DFT results

Crystal & Symmetry & Functional & Result \\
\hline
MgZnTe$_{2}$ & #33 & PET-OMAD-S (machine-learned potential) & unit cell volume 490.1 Å³; number of formula units Z 4; volume per atom 30.63 Å³ \\
CsYS2 & R-3m & OFR2 & cell volume (hexagonal axes) 337.6 Å³; number of formula units Z 3; volume per atom 28.13 Å³ \\
InGaAs$_{2}$ & #156 & SevenNet-l3i5+D3(BJ) (machine-learned potential) & volume of the conventional unit cell 103.0 Å³; number of formula units Z 1 \\
MgTl$_{2}$SiTe$_{3}$Se & #8 & r²SCAN & cell volume V 502.5 Å³; number of formula units Z 2 \\
MnAl$_{3}$ & #139 & r²SCAN & cell volume 115.0 Å³; number of atoms in the cell 8; volume per atom 14.38 Å³ \\
K3Pd2AuH7 & P2/m & r²SCAN+rVV10 & cell volume 180.7 Å³; number of atoms in the cell 13; volume per atom 13.90 Å³ \\
Ca$_{2}$Ti$_{2}$SnO$_{8}$ & #12 & GGA-PBEsol & conventional cell volume (26 atoms) 332.2 Å³ \\
CdPbSSe & #156 & DFT-LDA & volume of the conventional unit cell 354.7 Å³; number of formula units Z 3; volume per atom 29.56 Å³ \\
Na$_{2}$CoP$_{2}$O$_{7}$ & #113 & r²SCAN+U & volume of the unit cell (Z = 2) 305.8 Å³ \\
La3IrO7 & Cmcm & N12 & unit cell volume 625.7 Å³; number of atoms in the cell 44 \\
La$_{2}$Cu$_{3}$CdSn$_{4}$ & #115 & MS2 & unit cell volume 219.1 Å³; number of atoms in the cell 10 \\
Ga$_{2}$Al$_{2}$GeO$_{8}$ & #12 & MACE-MPA-0 (machine-learned potential) & unit cell volume 282.8 Å³; number of atoms in the cell 26 \\